Computed values

Task: estimate the HSEsol result for monoclinic CuNbO3 (space group C2/m, #12).
Answer: calculated band gap 2.4 eV
Measurements on CuNbO3 (C2/m) find a band gap of 2.0 eV (approximate value).

Task: estimate the PET-OMat-S (machine-learned potential) result for a neutral hydrogen interstitial defect (H(i)) in rhombohedral Zn13Al2 (space group R-3m, #166) (30-atom cell, Al-rich).
Answer: defect formation energy 1.4 eV

Q: What does r2SCAN+rVV10 give for monoclinic TlBaPSe4 (space group P21/m, #11)?
A: The energy of formation is -1.0 eV per atom.

Task: estimate the r2SCAN result for tetragonal Ba2Mg4AlGe3 (space group P-4m2, #115).
Answer: unscreened plasma energy of free electrons 3.57 eV, least unscreened plasma energy over polarisations 0.84 eV, lowest plasmon 11.75 eV, sunlight absorbed by an opaque piece 52 %, daylight through a 10 nm film 28 % and width of hyperbolic range 0.15 eV

Q: What does r2SCAN give for AgCoS2 (space group R-3m)?
A: The nearest neighbours (Co–S) is 2.25 Å and the nearest neighbours (Ag–S) is 2.38 Å.

Task: estimate the r2SCAN result for Ag6PuF12 (space group R-3).
Answer: sizes of spin moments (with spin-orbit coupling, Ag) 0.21 μB, sizes of spin moments (with spin-orbit coupling, Pu) 3.29 μB and net spin moment (with spin-orbit coupling) 1.90 μB per formula unit

Q: What does r2SCAN+rVV10 with HSE06 band edges give for Te on Se's site in BaYCuTe2Se (space group Cmcm) (in the growth that favours it most)?
A: The formation energy with Fermi level at valence band top (charge 0) is 0.08 eV.

Task: estimate the r2SCAN+rVV10 result for rhombohedral Rb2HgNpBr6 (space group R-3, #148).
Answer: distance to the next valence band of its spin 0.06 eV

Task: estimate the r2SCAN result for hexagonal YPd6Ga4 (space group P-6m2, #187).
Answer: field gradient Vzz (Y) -4.94 ×10²¹ V/m² and field gradient's asymmetry (Y) 0.00

Q: What does r2SCAN give for tetragonal Zn2InAl2 (space group I4/mmm, #139)?
A: The interband ε2 (0.5 eV) is 45, the interband ε2 (0.75 eV) is 61, the interband ε2 (1 eV) is 63, the interband ε2 (1.25 eV) is 86, the interband ε2 (1.5 eV) is 51 and the interband ε2 (2 eV) is 37.

Q: What does SCAN+rVV10 give for a sheet of InAlS2Se (space group Cmc21) (1 layer)?
A: The surface ionization energy is 7.0 eV.

Q: What does r2SCAN give for Al in place of Si at the interface of Ti5Si3(10-11) on Si(001) (1.69×10¹⁴ per cm²) (remark: another sort of site lies lower; a nearly equal site gives another shift; the contact is strongly strained; an idealized interface; this method failed its lab check)?
A: The energy relative to the main interface site (in place of Si, in the interior of Si) is 1.30 eV, the energy relative to the main interface site (in place of Si, in the seventh atomic layer of Si) is 1.11 eV, the energy relative to the main interface site (in place of Si, in the third atomic layer of Si) is 0.00 eV, the energy relative to the main interface site (in place of Si, in the second atomic layer of Si) is 0.09 eV, the energy relative to the main interface site (in place of Si, in the first atomic layer of Si) is 0.21 eV and the energy relative to the main interface site (in place of Ti, in the interior of Ti5Si3) is 0.10 eV.

Q: What does r2SCAN give for rhombohedral NaSc2AsS2 (space group R3m, #160)?
A: The energy of formation is -1.8 eV per atom.

Task: estimate the PBEsol result for tetragonal SrMgAu5 (space group I-4m2, #119).
Answer: lowest optical phonon at the zone centre (negative if imaginary) 51.46 cm⁻¹, resistivity from phonons at 300 K (in the basal plane) 16.78 μΩ cm, resistivity from phonons at 300 K (along c) 22.57 μΩ cm, electron-phonon coupling constant λ 0.345 and electrons' mean free path at 300 K 9.693 nm

Task: estimate the r2SCAN+D3(BJ) result for monoclinic KSnFI2 (space group P21/m, #11).
Answer: lowest optical phonon at the zone centre (negative if imaginary) 36.00 cm⁻¹

Q: What does r2SCAN give for tetragonal Sc2HfZn3 (space group P4/mmm, #123)?
A: The elastic constant (C11) is 128 GPa, the elastic constant (C12) is 78.9 GPa, the elastic constant (C13) is 76.4 GPa, the elastic constant (C33) is 131 GPa, the elastic constant (C44) is 81.5 GPa and the elastic constant (C66) is 78.2 GPa.